DFT results

compound, symmetry, method, result
ZnGeF6, P-31c, PBEsol, cell volume V 186.8 Å³; number of atoms in the cell 16
Ca₃Cu₆Sn₅ intermetallic, "Immm, #71", r²SCAN+rVV10, unit cell volume 547.1 Å³; number of atoms in the cell 28; volume per atom 19.54 Å³
SrAg₂Y intermetallic, "Fm3̄m, #225", HSE06, volume of the unit cell 429.7 Å³; number of formula units Z 4; volume per atom 26.86 Å³
CaCuCl6, R-3, PBEsol, unit cell volume (hexagonal axes) 536.4 Å³; number of atoms in the cell 24
Sc4Si3GeO14, P1, r2SCAN, volume of the conventional unit cell 257.1 Å³; number of formula units Z 1
magnesium gallium tin nitride MgGa₂SnN₄, "Amm2, #38", r2SCAN, cell volume 202.8 Å³; number of formula units Z 2
Ca₃HgO₂(O₂)₂, "C2, #5", HSEsol, conventional cell volume 286.6 Å³; number of formula units Z 2; volume per atom 14.33 Å³
kesterite BeCu₂SnSe₄, -, r2SCAN, unit cell volume 344.7 Å³; number of atoms in the cell 16
tantalum sulfide TaS₂, "P2₁/c, #14", PBEsol, unit-cell volume (12 atoms) 233.3 Å³
NbNi₄ intermetallic, "I4/m, #87", r2SCAN, cell volume (10 atoms) 117.5 Å³
ScVH4, P63/mmc, r2SCAN, cell volume (Z = 2) 93.60 Å³
Sc₂GeAs, "P4/mmm, #123", r2SCAN, cell volume V (Z = 1) 83.04 Å³